## NbIn in I4/mmm
DFT-r2SCAN results
ΔH_f: -0.1 eV/atom

## Ce1 K1 Te2 in R-3m
r²SCAN+rVV10 results
band-gap shift per unit pressure: -12.6 meV/GPa
computed bandgap volume deformation potential α_V: 0.36 eV
computed hydrostatic deformation potential of the lowest direct gap (dE/d ln V): 0.36 eV
logarithmic volume derivative of the magnetic moment: 0.09
bulk modulus −V(∂P/∂V): 28.7 GPa

## CaSn2S5 in P-1
r²SCAN+rVV10 results
electron DOS mass m_de: 0.33 m₀
300 K effective density of conduction-band states N_C: 4.7e+18 per cm³
energy separation to the next conduction band: 0.84 eV
hole eff. mass: 0.95 m₀
DOS effective mass m*_DOS (holes): 3.2 m₀
hole effective density of states (Nv) at room temperature: 1.4e+20 per cm³

## NbS3-I in P-1, +0.8% biaxial strain in the (001) plane
rev-vdW-DF2 results
V/N: 19 A^3/atom

## Cl2 Gd2 Ge1 in P-3m1, at T = 600 K
r²SCAN+rVV10 results
κ_lat: 2.8 W m⁻¹ K⁻¹
monoisotopic lattice thermal conductivity: 2.8 W m⁻¹ K⁻¹
phonon thermal conductivity for a grain size of 100 nm: 2.2 W m⁻¹ K⁻¹
phonon thermal diffusivity: 1.8 mm²/s
C_V/V: 1.53 MJ/(m³ K)
anharmonic linewidth/frequency (heat-capacity-weighted, %): 2.6

## As2 Ca1 K2 O7 in P21/c
DFT-r2SCAN results
E_above_hull: 0.0 meV/atom
cohesion energy: 4.52 eV/atom
theoretical density: 3.34 g cm⁻³

## La3 Si4 Zn4 in Immm
DFT-r2SCAN results
stiffness matrix element C44: 70.8 GPa
stiffness matrix element C55: 75.2 GPa
stiffness matrix element C66: 63.3 GPa

## indium monobismuthide, film with its surfaces parallel to the (010) planes, approximately 8 Å thick, indexed in the ordered unit cell, with Tl on the outermost In sites
DFT-PBEsol results
average distance from each atom to its closest neighbor: 3.110 Å
vertical height h between the lowest and highest atoms: 5.782 Å
nearest-neighbor distance between a substituted site and the rest of the film: 3.111 Å

## CdSiF6 in R-3
HSE06+BSE results
electron–hole binding energy of the lowest direct excitonic state: 1.644 eV
lowest dipole-allowed exciton energy: 6.352 eV
refractive index at 589 nm including excitonic effects: 1.467

## Be2 Mg2 Se3 Te1 in R3m, -1% axial strain in the [1-100] direction
DFT-PBEsol results
ΔE vs. the undeformed cell: 0.462 meV/atom
uniaxial normal stress (compression negative): -0.651 GPa

## Ag3 Te4 Ti1 in P-43m
PBEsol+DMFT at 600 K with a fixed double counting, paramagnetic results
paramagnetic DMFT band gap: 0.0 eV
DMFT mass enhancement 1/Z: 1.03
Sommerfeld constant per formula unit calculated within DMFT: 24.3 mJ/(mol K²)
maximum DMFT instantaneous local moment √⟨m_z²⟩: 1.61 μB
largest PM-state long-lived site magnetic moment along one axis calculated with DMFT: 0.10 μB

## Cl6 K2 Li1 Tl3 in C2/m
r²SCAN+rVV10 results
NN Li–Cl separation: 2.61 Å
NN K–Cl separation: 3.05 Å
NN Tl–Cl separation: 3.07 Å